First-principles data

Crystal	Space group	Method	Magnetic moment [μB/atom]
W2Mo6Cr	P-3m1	DFT (r2SCAN)	0.0
BaCsNpO4	I4mm	DFT (r2SCAN)	0.3
Cr2O12SnZr2	Pbcn	DFT (r2SCAN)	0.0
C2CuF6O6S2	P-1	r2SCAN+rVV10	0.0
Bi2Ca6Pd	P-62m	r2SCAN+rVV10	0.1
Ge2KO6Sc	C2/c	hybrid DFT (HSE06)	0.0
NaMoTeO6	P-31c	DFT (r2SCAN)	0.0
PbAlIrO6	P-31c	DFT (r2SCAN)	0.0
CHf6O	P-31c	DFT (r2SCAN)	0.0
K8Hg2In5VTe16	P-42m	r2SCAN+rVV10	0.0
Fe2O5Sr2	Fmmm	r2SCAN+U	0.0
Ba2CuO6U	I4/m	DFT (r2SCAN)	0.0